Simulation summary

Q: What does PBE+D3(BJ) give for Rb5PH2 (P4/mmm)?
A: The cell volume (Z = 1) is 292.5 Å³.

Task: estimate the PBE+D3(BJ) result for hexagonal MoTaSe₄ (#187).
Answer: cell volume 123.0 Å³ and number of formula units Z 1

Q: What does r2SCAN give for tetragonal NaAu₄In₂ (#139)?
A: The cell volume (Z = 2) is 286.0 Å³.

Q: What does MACE-MPA-0 (machine-learned potential) give for trigonal GeTiO₄ (#150)?
A: The cell volume (Z = 2) is 242.1 Å³.

Q: What does mBEEF give for tetragonal ZnAg₅ (#123)?
A: The cell volume is 101.4 Å³ and the number of atoms in the cell is 6.

Task: estimate the r2SCAN result for HfTi2Ge (Cmcm).
Answer: cell volume 285.3 Å³, number of formula units Z 4 and volume per atom 17.83 Å³

Q: What does LDA give for cubic Li₃ScPd₄ (#229)?
A: The cell volume (16 atoms) is 214.7 Å³.

Task: estimate the r²SCAN+U result for triclinic Mn₂FeMoO₆ (#1).
Answer: cell volume (Z = 1) 110.3 Å³ and volume per atom 11.03 Å³

Q: What does r2SCAN give for MnPdGa (P63/mmc)?
A: The cell volume (Z = 2) is 89.58 Å³.

Q: What does SevenNet-l3i5 (machine-learned potential) give for tetragonal VSn₂ (#140)?
A: The cell volume (Z = 4) is 246.6 Å³.

Task: estimate the SevenNet-l3i5 (machine-learned potential) result for rhombohedral Na₃PS₃ (#160).
Answer: cell volume (hexagonal axes, 21 atoms) 490.8 Å³ and volume per atom 23.37 Å³

Task: estimate the GAM result for Sr2Pd2Ag (C2/m).
Answer: cell volume 272.8 Å³, number of formula units Z 2 and volume per atom 27.28 Å³